Simulation summary

formula & space group & method & result \\
\hline
tetragonal ordered Ta0.5Nb0.5C & I4_1/amd & PBEsol & unit cell volume (16 atoms) 175.7 Å³ \\
rhombohedral PtSnTiS6 & R3 & LDA & unit-cell volume (hexagonal axes, 27 atoms) 524.3 Å³; volume per atom 19.42 Å³ \\
monoclinic Mo2La5O12 & C2 & r2SCAN+U & unit cell volume (38 atoms) 590.1 Å³ \\
orthorhombic SnFeMn & Pnma & r²SCAN & volume of the conventional unit cell 194.8 Å³; number of atoms in the cell 12 \\